According to SevenNet-l3i5 (machine-learned potential), MnFe4 [R-3m] has a unit cell volume (hexagonal axes, Z = 3) of 170.8 Å³. According to GGA-PBEsol, monoclinic As2 Cl1 In1 Se4 [C2/m] has a unit cell volume of 385.7 Å³ and a number of formula units Z of 2. At the r²SCAN level, orthorhombic Ga1 In2 Sb3 [Imm2] shows a unit cell volume of 395.8 Å³, a number of atoms in the cell of 12 and a volume per atom of 32.98 Å³. According to r²SCAN, trigonal Li2 P2 Ti1 [P-3m1] has a unit cell volume of 77.30 Å³ and a number of formula units Z of 1. According to SCAN, CuAl2-type Mo2B has a unit cell volume of 145.3 Å³ and a number of formula units Z of 4. At the PET-OMat-S (machine-learned potential) level, hcp Ag [P63/mmc] shows a unit cell volume of 35.70 Å³, a number of atoms in the cell of 2 and a volume per atom of 17.85 Å³. At the GGA-PBE level, trigonal Na1 P1 Se1 Te1 [P3m1] shows a unit cell volume (4 atoms) of 129.3 Å³ and a volume per atom of 32.33 Å³. According to GGA-PBE, Y2Zr2Te5 [P-3m1] has a unit cell volume of 270.4 Å³ and a number of atoms in the cell of 9. At the GFN1-xTB (tight binding) level, SiGe [P63/mmc] shows a unit cell volume of 74.34 Å³ and a number of formula units Z of 2. According to HSE06+D3, monoclinic I1 Rh1 Se1 [P2_1/m] has a unit cell volume of 154.5 Å³, a number of formula units Z of 2 and a volume per atom of 25.75 Å³. According to r2SCAN+rVV10, triclinic ordered PdTe0.5Se1.5 [P1] has a unit cell volume (6 atoms) of 139.2 Å³ and a volume per atom of 23.20 Å³. At the GGA-PBEsol level, rhombohedral Al3 As1 In2 P4 [R3m] shows a unit cell volume (hexagonal axes) of 684.0 Å³ and a number of formula units Z of 3. At the vdW-DF2 level, orthorhombic Ag2 S3 [Fdd2] shows a unit cell volume of 1070 Å³ and a number of atoms in the cell of 40. According to GGA-PBEsol, ZrO2 [Pca21] has a unit cell volume (Z = 4) of 135.5 Å³ and a volume per atom of 11.29 Å³. At the MACE-MPA-0+D3(BJ) (machine-learned potential) level, triclinic N [P-1] shows a unit cell volume of 93.86 Å³, a number of atoms in the cell of 4 and a volume per atom of 23.46 Å³. At the r2SCAN+D3(BJ)-ATM level, trigonal S4 Ti1 V1 [P-3m1] shows a unit cell volume (6 atoms) of 110.5 Å³.